Calculated properties

At the DFT (PBEsol) level, the (101) surface of AmOCl (P4/nmm) (6.8 Å film) shows a mean nearest-neighbour (NN) spacing of 2.403 Å, a film thickness (nucleus to nucleus) of 5.655 Å and a shortest interatomic contact of 2.106 Å. According to r2SCAN+rVV10, SnC (R-3) has a net spin moment of 0.00 μB per atom. At the r2SCAN meta-GGA level, Ag1 Ga2 Pt3 (P4/mmm) shows a ΔH$_f$ of -0.45 eV per atom. At the linear response in r2SCAN level, C4 N1 Nb5 (C2/m) shows a λ$_{ep}$ of 1.19. At the the Boltzmann equation for a metal (on r2SCAN's electron-phonon coupling, with PBEsol's spin-orbit correction) level, hexagonal PtPb (spin-orbit: if heavy) shows a ρ$_{ph}$(300 K) from r2SCAN with any SOC correction of 20.69 micro-ohm cm, a smallest principal value of the phonon-limited resistivity tensor at 300 K of 16.98 micro-ohm cm, an electrical resistivity anisotropy ratio (max/min) of 2.16, an electron MFP at 300 K (r²SCAN, incl. SOC correction if any) of 5.8 nm, a τ$_{Drude}$ (300 K, r2SCAN, SOC-corrected where applicable) of 5.9 fs and a r2SCAN square-wire resistivity ρ (w = 8 nm, T = 300 K, any SOC correction included) of 27.5 micro-ohm cm. At the r2SCAN meta-GGA level, a (0 0 1)-oriented Bi1 In1 O8 Ta2 surface (P$\bar{1}$) shows a VBM depth below vacuum of 6.24 eV. According to r2SCAN meta-GGA, B2 Ir2 Pt1 (I4/mmm) has a principal EFG component V$_{zz}$ at the B site of -1.28 ×10²¹ V/m², an EFG asymmetry parameter η at the B site of 0.00, a magnitude of the B quadrupole coupling constant of 1.26 MHz and a highest zero-field quadrupole resonance frequency of the B nuclei of 0.629 MHz. At the HSE06 hybrid DFT level, Fr1 Mn1 Sb1 (P4/nmm) shows a calculated lowest direct band-gap energy E$_{dir}$ of 1.384 eV and a maximum atom-resolved spin moment of 4.301 μ_B. According to r2SCAN meta-GGA, Mn4 V1 Zr1 (R3m) has a Zr 4d projected DOS at the Fermi level (states/eV per Zr atom) of 0.80, a V 3d projected DOS at the Fermi level (states/eV per V atom) of 0.80 and a Mn 3d projected DOS at the Fermi level (states/eV per Mn atom) of 0.53. At the DD-RSH-CAM level, a copper interstitial defect in C (Fd$\bar{3}$m) shows a zero-phonon line for hole capture in charge state 0 of 3.55 eV, a Franck-Condon shift d$_{FC}$ for capture of a hole by a center of charge 0 of 0.45 eV, a mean phonon energy E$_{ph}$ for capture of a hole by the 0 charge state of 81 meV, a classical barrier ΔE$_b$ for non-radiative hole capture in the 0 charge state of 5.26 eV, a luminescence peak if a centre of charge 0 captures a hole radiatively of 3.09 eV and a luminescence band width at 300 K for capture of a hole by the defect with charge 0 of 0.47 eV. According to r2SCAN+rVV10, cubic TiN(100)/monoclinic AlGa$_3$N$_4$(010) [wurtzite (11-20)] (remark: this method failed a lab check: work of separation) has an interface separation energy of 1.25 J/m2. At the r2SCAN meta-GGA level, Ga1 Mo6 Ru1 (Pm$\bar{3}$) shows a NN Mo–Mo separation of 2.46 Å, a shortest Mo–Ga bond length of 2.77 Å and a shortest Mo–Ru bond length of 2.77 Å. According to r2SCAN shifted to the HSE06 gap, F6 Hg1 Sr1 (R$\bar{3}$m) has an index of refraction at 589 nm for light polarized perpendicular to the c-axis of 3.01 and a n$_c$(589 nm) of 4.30. According to r2SCAN+rVV10, a substitutional aluminum impurity at the germanium site in Ag2 Fe1 Ge1 Se4 (Pm) (1 out of 4) (remark: doubtful) has a total magnetic moment per cell of 0.059 μ_B and a maximum atom-resolved spin moment of 3.487 μ_B. According to r2SCAN meta-GGA, Mn5 Ni8 Sn3 (R$\bar{3}$m) has a ⟨V$_{Bader}$⟩(Mn) of 11.3 Å3, a ⟨V$_{Bader}$⟩(Ni) of 13.3 Å3 and a ⟨V$_{Bader}$⟩(Sn) of 16.8 Å3. At the r2SCAN meta-GGA level, Ca2Ir4Ge3Sb (P-4m2) shows a principal EFG component V$_{zz}$ at the Ca site of 0.92 ×10²¹ V/m², an EFG asymmetry parameter η at the Ca site of 0.13, a magnitude of the Ca quadrupole coupling constant of 0.910 MHz, a highest zero-field quadrupole resonance frequency of the Ca nuclei of 0.195 MHz, a principal EFG component V$_{zz}$ at the Sb site of -13.7 ×10²¹ V/m² and an EFG asymmetry parameter η at the Sb site of 0.00.